DFT results

[r2SCAN] NiAs-type manganese monoselenide in No. 194, calculated at 300 K: lattice thermal conductivity within one 100 nm grain (a) = 2.1 W/(m K), lattice thermal conductivity within one 100 nm grain (b) = 2.1 W/(m K), lattice thermal conductivity within one 100 nm grain (c) = 2.6 W/(m K)
[r2SCAN] Zr-Rh-Cu-Sn compound ZrRhCuSn in No. 216: states at the Fermi level per eV per atom of its element (Zr 4d) = 0.36, states at the Fermi level per eV per atom of its element (Rh 4d) = 0.21, states at the Fermi level per eV per atom of its element (Cu 3d) = 0.077, states at the Fermi level per eV per atom of its element (Sn 5s) = 0.004, states at the Fermi level per eV per atom of its element (Sn 5p) = 0.092
[r2SCAN+rVV10] SrS2 (strontium disulfide) in No. 15: energy above hull = 18 meV/atom, cohesive energy = 4.34 eV/atom, density = 3.33 g/cm³
[r2SCAN] Ti4GaC3 in P63/mmc: reflectance (450 nm) = 46 %, reflectance (550 nm) = 51 %, reflectance (633 nm) = 53 %, reflectance (650 nm) = 54 %
[r2SCAN] scandium gallium telluride (Sc2GaTe) in No. 63: volume = 22.6 Å³ per atom
[r2SCAN+rVV10] C10H14O5 in No. 2: mean electron effective mass = 3.70 electron masses
[r2SCAN+SOC] Sn9Si in I-4: volume = 33.5 Å³ per atom
[r2SCAN+U] NaCu3MnTeO6 in No. 5: bulk modulus = 99 GPa
[PBEsol] KCdCO3H in No. 187 (remark: doubtful): hole mass (harmonic mean over directions) = 3.939 m_e
[r2SCAN] Ba7Ti(BO3)6 in No. 148: mean Bader basin volume (Ba) = 24.1 Å³, mean Bader basin volume (Ti) = 6.9 Å³, mean Bader basin volume (B) = 1.7 Å³, mean Bader basin volume (O) = 15.9 Å³
[r2SCAN] yttrium nickel ruthenium boride (YNiRuB2) in No. 119: permittivity at 633 nm (ε1) = 4.1, permittivity at 633 nm (ε2) = 21
[r2SCAN] magnesium zinc palladium fluoride (MgZnPdF6) in No. 163, calculated at 300 K: lattice thermal conductivity (a) = 7.0 W/(m K), lattice thermal conductivity (b) = 7.0 W/(m K), lattice thermal conductivity (c) = 5.8 W/(m K)
[r2SCAN] Ba-Ag-In compound Ba2Ag2In3 in No. 12: reflectance (450 nm) = 52 %, reflectance (550 nm) = 55 %, reflectance (633 nm) = 56 %, reflectance (650 nm) = 57 %
[r2SCAN+rVV10] NbS3 (niobium trisulphide) in No. 11: colour CIELAB (L*) = 68, colour CIELAB (a*) = -1, colour CIELAB (b*) = 13, colour CIELAB (C*) = 13
[HSE06] strontium palladium antimonide (SrPdSb) in No. 194: lowest optical phonon at the zone centre (negative if imaginary) = 51.32 cm⁻¹
[MS2] Sr-Cd compound Sr4Cd in No. 221: density of states within about 0.2 eV of the Fermi level = 1.558 states/eV per atom
[r2SCAN] Zr-Ru-Sn compound Zr6RuSn2 in No. 189: width of hyperbolic range = 0.00 eV, mean interband ε2 from 800 to 2500 nm = 32
[r2SCAN and r2SCAN+rVV10] Ca4P2Te in No. 122: static dielectric constant = 18.1
[r2SCAN+D3(BJ)-ATM] titanium niobium vanadium nitride (Ti3Nb2VN6) in No. 25: density of states within about 0.4 eV of the Fermi level = 0.484 states/eV per atom
[HSE06] amorphous Y2O3, Y vacancy (remark: this method failed its lab check; a learned potential made the glass): standard deviation over sites of the transition level above valence band (-1/-2) = 0.35 eV, standard deviation over sites of the transition level above valence band (-2/-3) = 0.28 eV, standard deviation over sites of the transition level above valence band (-1/-3) = 0.29 eV
[r2SCAN+rVV10] Zr-Ti-Ga compound ZrTi2Ga5 in No. 127: bulk modulus = 118 GPa
[r2SCAN+rVV10] lanthanum yttrium antimonide (La2YSb3) in No. 164, Sb-121 Mossbauer data: mean isomer shift against InSb = 1.17 mm/s
[r2SCAN] TaNbP in Pnma: colour CIELAB (L*) = 79, colour CIELAB (a*) = 0.00, colour CIELAB (b*) = 3, colour CIELAB (C*) = 3
[r2SCAN+U] strontium magnesium cobalt fluoride (SrMgCo2F8) in No. 10: bulk over shear modulus = 2.15, longitudinal sound speed = 5.16 km/s, transverse sound speed = 2.76 km/s, mean sound speed = 3.09 km/s, Debye temperature = 390 K, minimum lattice thermal conductivity = 1.1 W/(m K)